Calculated properties

r²SCAN run on Sr8Pt2Au (space group C2/m) finished: plasma energy = 2.06 eV, √⟨v_F²⟩ = 3.17 ×10⁵ m/s, ρλ = 40.7 ×10⁻¹⁶ Ω m², min. plasma freq. = 1.98 eV, maximum plasma energy ħω_p = 2.20 eV, electrical resistivity times electron mean free path (ρ·λ) for transport along the best axis = 40.1 ×10⁻¹⁶ Ω m²
r²SCAN run on La3Ir2Si4 (space group C2/m) finished: plasma energy = 3.19 eV, √⟨v_F²⟩ = 3.70 ×10⁵ m/s, ρλ = 19.3 ×10⁻¹⁶ Ω m², min. plasma freq. = 2.18 eV, maximum plasma energy ħω_p = 4.29 eV, electrical resistivity times electron mean free path (ρ·λ) for transport along the best axis = 11.6 ×10⁻¹⁶ Ω m²
r²SCAN run on TiPd2Pt (space group P4/mmm) finished: plasma energy = 2.67 eV, √⟨v_F²⟩ = 4.38 ×10⁵ m/s, ρλ = 36.4 ×10⁻¹⁶ Ω m², min. plasma freq. = 2.56 eV, maximum plasma energy ħω_p = 2.73 eV, electrical resistivity times electron mean free path (ρ·λ) for transport along the best axis = 33.8 ×10⁻¹⁶ Ω m²
r2SCAN+rVV10 run on LaBi2Cu2O4Te2 (space group I4/mmm) finished: plasma energy = 2.51 eV, √⟨v_F²⟩ = 5.00 ×10⁵ m/s, ρλ = 40.8 ×10⁻¹⁶ Ω m², min. plasma freq. = 0.39 eV, maximum plasma energy ħω_p = 3.07 eV, electrical resistivity times electron mean free path (ρ·λ) for transport along the best axis = 27.5 ×10⁻¹⁶ Ω m²